DFT results

According to r2SCAN, Sc2MgIr4Al in P4/mmm has a shear modulus G of 93.0 GPa, a Young's modulus (Y) of 240 GPa, a negative ratio of transverse to axial strain of 0.29, a density of 12.4 g/cc, a modulus of hydrostatic compression of 188 GPa and a universal elastic anisotropy (AU) of 0.03.

At the r2SCAN level, Cu4MnSn in F-43m shows a shear modulus G of 63 GPa and a Young's modulus (Y) of 163 GPa.

At the r2SCAN level, Ca2CrN3 in P-1 shows a shear modulus G of 54.4 GPa, a Young's modulus (Y) of 140 GPa, a negative ratio of transverse to axial strain of 0.29, a density of 3.55 g/cc, a modulus of hydrostatic compression of 105 GPa and a universal elastic anisotropy (AU) of 0.89.

According to r2SCAN, GaPtV in P21/m has a shear modulus G of 46.8 GPa, a Young's modulus (Y) of 128 GPa, a negative ratio of transverse to axial strain of 0.37, a density of 12 g/cc, a modulus of hydrostatic compression of 154 GPa and a universal elastic anisotropy (AU) of 11.

According to r2SCAN, Na2N2O3·H2O in Pbcm has a shear modulus G of 13.7 GPa, a Young's modulus (Y) of 37.0 GPa, a negative ratio of transverse to axial strain of 0.35, a density of 2.30 g/cc, a modulus of hydrostatic compression of 39.9 GPa and a universal elastic anisotropy (AU) of 3.8.

According to r2SCAN, NiCr11S16 in P-1 has a shear modulus G of 47.8 GPa, a Young's modulus (Y) of 120 GPa, a negative ratio of transverse to axial strain of 0.25, a density of 4.04 g/cc, a modulus of hydrostatic compression of 80.0 GPa and a universal elastic anisotropy (AU) of 0.31.

At the r2SCAN level, Al6LiTi in Fm-3m shows a shear modulus G of 63 GPa and a Young's modulus (Y) of 156 GPa.

At the r2SCAN level, MoSiV2 in Ama2 shows a shear modulus G of 131 GPa, a Young's modulus (Y) of 329 GPa, a negative ratio of transverse to axial strain of 0.26, a density of 7.02 g/cc, a modulus of hydrostatic compression of 229 GPa and a universal elastic anisotropy (AU) of 0.05.